DFT results

1. Cu₂ScSi₂ [I4/mmm]: r²SCAN plasma energy 4.5 eV, root mean square Fermi speed 0.75 ×10⁶ m/s, states of both spins at Fermi level 0.20 per eV per atom, electron phonon coupling lambda 0.17, transport electron phonon coupling 0.19, phonon energy below which half of the transport coupling lies 22 meV
2. CsCl-type CaHg: r²SCAN plasma energy 6.7 eV, root mean square Fermi speed 0.92 ×10⁶ m/s, coupling weighted logarithmic mean phonon energy 7.5 meV, coupling weighted root mean square phonon energy 11 meV, lambda times mean square phonon energy 45 meV², phonon energy below which half of lambda lies 6.1 meV
3. Cd₃Tb [P6₃/mmc]: r²SCAN plasma energy (a) 4.2 eV, plasma energy (c) 4.6 eV
4. AgHf₂ [I4/mmm]: r²SCAN plasma energy 3.7 eV, root mean square Fermi speed 0.53 ×10⁶ m/s, coupling weighted logarithmic mean phonon energy 10 meV, coupling weighted root mean square phonon energy 12 meV, lambda times mean square phonon energy 31 meV², phonon energy below which half of lambda lies 11 meV
5. AlGaTiZn [Pmmm]: r²SCAN plasma energy (a) 5.4 eV, plasma energy (b) 5.1 eV, plasma energy (c) 5.1 eV
6. CGaV₃ [Cmcm]: r²SCAN plasma energy (a) 2.9 eV, plasma energy (b) 2.2 eV, plasma energy (c) 3.0 eV
7. IrLaSi [P2₁3]: r²SCAN plasma energy 2.5 eV, root mean square Fermi speed 0.43 ×10⁶ m/s, states of both spins at Fermi level 0.29 per eV per atom, electron phonon coupling lambda 0.33, transport electron phonon coupling 0.32, phonon energy below which half of the transport coupling lies 9.9 meV
8. GeOTi₃ [Cmcm]: r²SCAN plasma energy 2.9 eV, root mean square Fermi speed 0.30 ×10⁶ m/s, states of both spins at Fermi level 0.48 per eV per atom, electron phonon coupling lambda 0.45, transport electron phonon coupling 0.43, phonon energy below which half of the transport coupling lies 28 meV
9. GeSc₂Se [R-3m]: r²SCAN plasma energy 2.5 eV, root mean square Fermi speed 0.57 ×10⁶ m/s, states of both spins at Fermi level 0.15 per eV per atom, electron phonon coupling lambda 0.13, transport electron phonon coupling 0.14, phonon energy below which half of the transport coupling lies 28 meV
10. antiperovskite InNNd₃: r²SCAN plasma energy 3.2 eV, root mean square Fermi speed 0.53 ×10⁶ m/s, coupling weighted logarithmic mean phonon energy 15 meV, coupling weighted root mean square phonon energy 24 meV, lambda times mean square phonon energy 150 meV², phonon energy below which half of lambda lies 13 meV
11. full-Heusler Ni2HfSn [Fm-3m]: r²SCAN plasma energy 4.1 eV, root mean square Fermi speed 0.47 ×10⁶ m/s, states of both spins at Fermi level 0.45 per eV per atom, electron phonon coupling lambda 0.52, transport electron phonon coupling 0.56, phonon energy below which half of the transport coupling lies 9.4 meV
12. TaMoC [P4/nmm]: PBEsol with spin–orbit coupling plasma energy 5.9 eV, root mean square Fermi speed 0.51 ×10⁶ m/s, states of both spins at Fermi level 0.63 per eV per atom, electron phonon coupling lambda 0.92, transport electron phonon coupling 0.99, phonon energy below which half of the transport coupling lies 18 meV
13. NiPTa₄ [P4/mcc]: PBEsol with spin–orbit coupling plasma energy (a) 2.5 eV, plasma energy (c) 3.4 eV
14. ZrMoGe [Pnma]: r²SCAN plasma energy (a) 3.3 eV, plasma energy (b) 2.5 eV, plasma energy (c) 3.1 eV